Simulation summary

triclinic K4 Mn1 Mo3 O12 (#2) by r2SCAN+U => conventional cell volume (40 atoms) 707.6 Å³
monoclinic Ag8 O27 Ru8 (#6) by r2SCAN meta-GGA => conventional cell volume 512.1 Å³, number of formula units Z 1
trigonal Al2 Mg1 (#164) by PET-OMat-S (machine-learned potential) => conventional cell volume (3 atoms) 54.74 Å³, volume per atom 18.25 Å³
Sr2MnSbO6 (I4/mmm) by r2SCAN meta-GGA => conventional cell volume 497.2 Å³, number of atoms in the cell 40
rhombohedral Cs2 O1 (#166) by rev-vdW-DF2 => conventional cell volume (hexagonal axes, 18 atoms) 599.1 Å³
orthorhombic Rh2 Te2 V1 (#62) by r2SCAN+rVV10 => conventional cell volume 807.2 Å³, number of atoms in the cell 40
Ni2GaS3 (Cc) by r2SCAN meta-GGA => conventional cell volume 425.0 Å³, number of atoms in the cell 24
hexagonal WC (#187) by DFT (PBE) => conventional cell volume (Z = 1) 21.04 Å³
monoclinic Ag1 Br2 Cl2 Cu1 (#5) by r2SCAN+D3(BJ) (remark: not the ground state; doubtful) => conventional cell volume 598.0 Å³, number of atoms in the cell 24
orthorhombic Ir1 Si1 Ti1 (#62) by DFT (PBEsol) => conventional cell volume (12 atoms) 171.3 Å³
rhombohedral As1 Be1 K2 P1 Rb2 (#160) by HSE06 hybrid DFT => conventional cell volume (hexagonal axes, Z = 3) 749.2 Å³
cubic B6 Y1 (#221) by r2SCAN meta-GGA => conventional cell volume (Z = 1) 68.53 Å³, volume per atom 9.790 Å³